Computed values

## ZnInGaTe$_{3}$S (space group P1)
r2SCAN+rVV10 results
elastic constant C$_{11}$: 52.6 GPa
elastic constant C$_{12}$: 25.1 GPa
elastic constant C$_{13}$: 29.7 GPa
elastic constant C$_{22}$: 54.1 GPa
elastic constant C$_{23}$: 29.9 GPa
elastic constant C$_{33}$: 52.5 GPa

## Ag(BF$_{4}$)F (space group C2/c)
r²SCAN results
elastic constant C$_{44}$: 1.8 GPa
elastic constant C$_{55}$: 17.8 GPa
elastic constant C$_{66}$: 3.1 GPa
elastic constant C$_{15}$: -4.2 GPa
elastic constant C$_{25}$: 5.0 GPa
elastic constant C$_{35}$: 9.6 GPa

## K$_{8}$PuO$_{6}$ (space group R$\bar{3}$)
r2SCAN+rVV10 results
elastic constant C$_{11}$: 50.7 GPa
elastic constant C$_{12}$: 17.5 GPa
elastic constant C$_{13}$: 4.3 GPa
elastic constant C$_{33}$: 27.3 GPa
elastic constant C$_{44}$: 0.7 GPa
elastic constant C$_{14}$: 0.1 GPa

## Bi$_{2}$FeO(SeO$_{3}$)$_{2}$Cl$_{3}$ (space group P2$_{1}$/m)
r2SCAN+U+rVV10 results
elastic constant C$_{44}$: 24.6 GPa
elastic constant C$_{55}$: 26.9 GPa
elastic constant C$_{66}$: 21.8 GPa
elastic constant C$_{15}$: -7.5 GPa
elastic constant C$_{25}$: -2.3 GPa
elastic constant C$_{35}$: -5.2 GPa

## NdNiSi$_{2}$ (space group Cmcm)
r²SCAN results
elastic constant C$_{44}$: 94.1 GPa
elastic constant C$_{55}$: 70.8 GPa
elastic constant C$_{66}$: 88.5 GPa

## Tutton salt Rb$_{2}$Mn(SO$_{4}$)$_{2}$·6H$_{2}$O
r2SCAN+U results
elastic constant C$_{46}$: -0.1 GPa

## La$_{3}$CoGa$_{3}$Si$_{2}$ (space group P$\bar{6}$2m)
r²SCAN results
elastic constant C$_{11}$: 94.4 GPa
elastic constant C$_{12}$: 56.6 GPa
elastic constant C$_{13}$: 54.6 GPa
elastic constant C$_{33}$: 149 GPa
elastic constant C$_{44}$: 69.1 GPa

## Y$_{2}$ScHfN$_{4}$ (space group P2/m)
r²SCAN results
elastic constant C$_{46}$: 3.0 GPa